r2SCAN meta-GGA run on rhombohedral IrKO6Sr3 (space group R-3c) finished: principal component of the electric field gradient at the potassium site = -7.31 ×10²¹ V/m², ηQ(K) = 0.00, K NQCC (absolute value) = 10.7 MHz, highest pure quadrupole resonance frequency of potassium = 5.33 MHz, principal component of the electric field gradient at the strontium site = -9.55 ×10²¹ V/m², ηQ(Sr) = 0.29
r2SCAN+U run on monoclinic Ac2LiMoO6 (space group P21/c) finished: principal component of the electric field gradient at the molybdenum site = 9.97 ×10²¹ V/m², ηQ(Mo) = 0.96, Mo NQCC (absolute value) = 5.30 MHz, highest pure quadrupole resonance frequency of molybdenum = 1.41 MHz
r2SCAN meta-GGA run on monoclinic AuIn3Sn (space group C2/m) finished: principal component of the electric field gradient at the tin site = -6.66 ×10²¹ V/m², ηQ(Sn) = 0.43
r2SCAN meta-GGA run on tetragonal MoPdZr2 (space group P4/mmm) finished: principal component of the electric field gradient at the zirconium site = 3.61 ×10²¹ V/m², ηQ(Zr) = 0.07, Zr NQCC (absolute value) = 15.4 MHz, highest pure quadrupole resonance frequency of zirconium = 4.60 MHz, principal component of the electric field gradient at the molybdenum site = -8.26 ×10²¹ V/m², ηQ(Mo) = 0.00
r2SCAN meta-GGA run on CaNi (space group Cmcm) finished: principal component of the electric field gradient at the calcium site = -1.77 ×10²¹ V/m², ηQ(Ca) = 0.76, Ca NQCC (absolute value) = 1.74 MHz, highest pure quadrupole resonance frequency of calcium = 0.350 MHz, principal component of the electric field gradient at the nickel site = 2.79 ×10²¹ V/m², ηQ(Ni) = 0.04
r2SCAN meta-GGA run on RhAl6Si2 (space group P-62m) finished: principal component of the electric field gradient at the rhodium site = 7.64 ×10²¹ V/m², ηQ(Rh) = 0.00, principal component of the electric field gradient at the silicon site = 1.32 ×10²¹ V/m², ηQ(Si) = 0.00
r2SCAN meta-GGA run on orthorhombic InNZr3 (space group Cmcm) finished: principal component of the electric field gradient at the indium site = 16.7 ×10²¹ V/m², ηQ(In) = 0.44, In NQCC (absolute value) = 311 MHz, highest pure quadrupole resonance frequency of indium = 51.0 MHz, principal component of the electric field gradient at the nitrogen site = 0.61 ×10²¹ V/m², ηQ(N) = 0.63
r2SCAN+U run on Fe2OCl2 (space group Fddd) finished: principal component of the electric field gradient at the chlorine site = -11.1 ×10²¹ V/m², ηQ(Cl) = 0.43, Cl NQCC (absolute value) = 21.9 MHz, highest pure quadrupole resonance frequency of chlorine = 11.3 MHz
r2SCAN+rVV10 run on Rb2ThTe3 (space group C2/m) finished: principal component of the electric field gradient at the thorium site = -0.75 ×10²¹ V/m², ηQ(Th) = 0.95, Th NQCC (absolute value) = 56.4 MHz, highest pure quadrupole resonance frequency of thorium = 15.0 MHz
r2SCAN meta-GGA run on orthorhombic B3NO10Pb3 (space group Pnma) finished: principal component of the electric field gradient at the nitrogen site = -0.53 ×10²¹ V/m², ηQ(N) = 0.57, N NQCC (absolute value) = 0.260 MHz, highest pure quadrupole resonance frequency of nitrogen = 0.232 MHz
r2SCAN+rVV10 run on AgGaI4 (space group I-4) finished: principal component of the electric field gradient at the silver site = 0.70 ×10²¹ V/m², ηQ(Ag) = 0.00, principal component of the electric field gradient at the gallium site = 0.70 ×10²¹ V/m², ηQ(Ga) = 0.00, Ga NQCC (absolute value) = 2.88 MHz, highest pure quadrupole resonance frequency of gallium = 1.44 MHz
r2SCAN meta-GGA run on tetragonal MnNbRuTa (space group P4mm) finished: principal component of the electric field gradient at the ruthenium site = 0.58 ×10²¹ V/m², ηQ(Ru) = 0.00, Ru NQCC (absolute value) = 6.47 MHz, highest pure quadrupole resonance frequency of ruthenium = 1.94 MHz